Simulation summary

- thallium niobium selenide Tl3NbSe4 (space group No. 217): AMSET without the carriers' screening of phonons (r²SCAN's bands fitted to HSE06's, with spin-orbit coupling) POP share of the total electron scattering rate at 600 K (pure crystal) 96 %, AMSET n-type PF_best/PF_worst at 600 K and the optimal doping for the best axis 1.0, maximum n-type power factor along the best axis at 600 K (AMSET) 6.3 μW/(cm K²), electrical conductivity at an electron concentration of 10¹⁹ cm⁻³ and 600 K (AMSET) 6 S/cm, μe (n = 10¹⁹ cm⁻³, 600 K, AMSET) 4 cm2/V·s
- alpha-quartz silicon(IV) oxide (space group No. 154), n-type carriers: HSE06+SOC peak thermoelectric power factor per relaxation time at 300 K 3.0 ×10¹⁰ W/(m K² s), peak thermoelectric power factor per relaxation time at 600 K 8.2 ×10¹⁰ W/(m K² s), peak thermoelectric power factor per relaxation time at 900 K 15 ×10¹⁰ W/(m K² s)
- strontium palladium tin arsenide Sr3Pd4Sn2As2 (space group No. 164): DFT-HSE06 theoretical band gap in the presence of spin-orbit coupling 0.00 eV
- europium manganese arsenide EuMn2As2 (space group No. 164): DFT-r2SCAN g(EF) 0.16 per eV per atom
- tin tantalum vanadium oxide SnTaV3O12 (space group No. 161): DFT-r2SCAN Sn 5s electron count per atom (filled states) 0.5, Sn 5s-band center vs. VBM (occupied states) -6.54 eV, Sn 5p electron count per atom (filled states) 0.8, Sn 5p-band center vs. VBM (occupied states) -4.20 eV, Ta 5d electron count per atom (filled states) 2.2, Ta 5d-band center vs. VBM (occupied states) -3.68 eV
- P-3m1 MgCl2(0001) on P-4m2 HgCdTe2(100) [zincblende (110)]: r²SCAN+rVV10 with HSE06 band edges valence-band offset (MgCl2 minus HgCdTe2) -3.76 eV, conduction-band offset (MgCl2 minus HgCdTe2) 2.81 eV
- BiNiRhO6 (space group P42nm): r²SCAN+U density-of-states mass of conduction electrons 4.4 m_0, effective density of states for electrons at T = 300 K 2.3e+20 cm^-3, splitting between the lowest CB and the next like-spin CB 0.15 eV, hole effective mass 4.9 m_0, m*_DOS,h 10 m_0, 300 K effective density of valence-band states NV 8.1e+20 cm^-3
- Ni4Sb3Te5 (space group No. 146): r²SCAN+rVV10 volume per atom 21.1 Å³/atom